Simulation summary

r2SCAN+U+rVV10 gives ZrV2O6 (space group #14) a volume of the unit cell (Z = 4) of 367.9 Å³. r2SCAN gives SrCa3La2Sb2O12 (space group P1) a volume of the unit cell of 277.8 Å³, a number of atoms in the cell of 20 and a volume per atom of 13.89 Å³. PBEsol gives HfAgZn2 (space group #216) a volume of the unit cell of 259.7 Å³ and a number of atoms in the cell of 16. PBE gives rutile TaO2 a volume of the unit cell (6 atoms) of 71.73 Å³ and a volume per atom of 11.95 Å³. r2SCAN predicts that Cs2Ag2TiS4 (space group #132) has a volume of the unit cell (18 atoms) of 506.3 Å³. r2SCAN gives Ti3Zn2Ga (space group #123) a volume of the unit cell (Z = 1) of 91.53 Å³ and a volume per atom of 15.26 Å³. PBEsol gives Na4TiO4 (space group P-1) a volume of the unit cell (Z = 2) of 252.6 Å³. r2SCAN predicts that Be6Si4CO12 (space group #217) has a volume of the unit cell (46 atoms) of 408.9 Å³.